According to r2SCAN+U, Pb8Ti8O23 [#6] has a unit cell volume of 520.3 Å³ and a number of formula units Z of 1.
According to PET-OMat-S (machine-learned potential), CuCNSe [#186] has a volume of the conventional unit cell (8 atoms) of 161.7 Å³.
At the r2SCAN-L level, NaSbSe2 [#160] shows a unit cell volume (hexagonal axes, 12 atoms) of 314.5 Å³.
According to SevenNet-0 (machine-learned potential), CaC2-type BaO2 has a unit-cell volume of 104.3 Å³ and a number of atoms in the cell of 6.
According to r2SCANh, chalcopyrite MgSiP2 [#122] has a unit cell volume (Z = 4) of 332.5 Å³ and a volume per atom of 20.78 Å³.
According to r2SCAN+rVV10, KScS2 [R-3m] has a volume of the unit cell (hexagonal axes, Z = 3) of 272.2 Å³ and a volume per atom of 22.68 Å³.
At the PET-MAD-S 1.6 (machine-learned potential) level, ordered PtSn0.5Si0.5 [#31] shows a unit-cell volume (8 atoms) of 138.1 Å³ and a volume per atom of 17.26 Å³.
According to r2SCAN+rVV10, Sr3SnI2 [C2/c] has a cell volume (24 atoms) of 949.0 Å³ and a volume per atom of 39.54 Å³.
According to HSE06+D3, WS2 [R3m] has a volume of the conventional unit cell (hexagonal axes, Z = 3) of 150.6 Å³ and a volume per atom of 16.73 Å³.
According to r²SCAN, ZnAu2F12 [#15] has a unit cell volume of 784.8 Å³ and a number of atoms in the cell of 60.
At the LDA level, Ag3Cu2NiBi2 [#160] shows a cell volume V (hexagonal axes) of 409.2 Å³ and a number of formula units Z of 3.
At the PET-OMAD-S (machine-learned potential) level, Li2PbGa [#123] shows a unit cell volume (4 atoms) of 74.00 Å³ and a volume per atom of 18.50 Å³.
At the PBE level, In5PAs4 [#119] shows a volume of the conventional unit cell of 579.4 Å³ and a number of formula units Z of 2.
At the PBEsol level, Ir5GaAl4 [P4/mmm] shows a unit cell volume of 134.4 Å³ and a number of formula units Z of 1.
According to revPBE, orthorhombic tridymite (SiO2) [#20] has a unit cell volume of 355.3 Å³, a number of formula units Z of 8 and a volume per atom of 14.80 Å³.
At the rev-vdW-DF2 level, W2NCl8 [#2] shows a unit cell volume (Z = 1) of 267.1 Å³.
At the r²SCAN level, SnCd2STe2 [#44] shows a volume of the unit cell of 322.9 Å³, a number of atoms in the cell of 12 and a volume per atom of 26.91 Å³.
According to optB88-vdW, Ca2GeSi [#38] has a volume of the conventional unit cell of 192.8 Å³, a number of formula units Z of 2 and a volume per atom of 24.10 Å³.
At the r²SCAN level, BaSrTi2O6 [Fm-3m] shows a unit cell volume of 494.0 Å³ and a number of atoms in the cell of 40.
According to vdW-DF3-opt1, Li3Sb [Pm-3n] has a volume of the conventional unit cell of 140.2 Å³ and a number of atoms in the cell of 8.
At the PBEsol level, ordered BeCd0.5Zn0.5Te0.5Se1.5 [#8] shows a volume of the unit cell of 351.7 Å³ and a number of atoms in the cell of 16.
According to LAK, galena (PbS) has a conventional cell volume (8 atoms) of 227.5 Å³.
According to HSE06+D3, NiAs-type PtSn has a unit cell volume (4 atoms) of 77.40 Å³.
At the r²SCAN level, Ba3In2WO9 [#71] shows a unit-cell volume (60 atoms) of 868.2 Å³ and a volume per atom of 14.47 Å³.